compound	space group	case	functional	calculated band gap [eV]	experiment
SnSi$_7$C$_3$Ge$_5$	R3m	+0.75% [1$\bar{1}$00]/[11$\bar{2}$0] shear strain	DFT-HSE06	0.0	-
MgCdZn4O6	-	(100) film, about 13 Å thick ({001} on the underlying tetragonal axes)	TASK	2.2	-
SnZnF$_4$	P$\bar{1}$	-	DFT-r2SCAN	3.5	-
NaCo2(SO3)2(OH)·H2O	P-1	-	DFT-HSE06	4.5	-
AmB2O4Cl	P-1	-	DFT-HSE06	3.3	-
Hf$_2$ZrSSe$_5$	P3m1	at p = 1 GPa	optB88-vdW	0.4	-
AlCuPt$_2$Y	I$\bar{4}$m2	-	DFT-r2SCAN	0.0	-
AlPO4	P2221	-	DFT-r2SCAN	4.5	AlPO4 (phase not stated): optical gap 8.1 eV